| Crystal | Space group | Method | Result |
|---|---|---|---|
| monoclinic WNiO4 | - | SevenNet-0 (machine-learned potential) | volume of the unit cell 134.6 Å³; number of formula units Z 2 |
| KAu3S2 | C2/m | DFT (PBE) | unit cell volume (Z = 4) 678.1 Å³ |